formula, symmetry, functional, net spin moment (with spin-orbit coupling) [μB per formula unit]
Ta2CuZn3, P63/mmc, r²SCAN, 0.37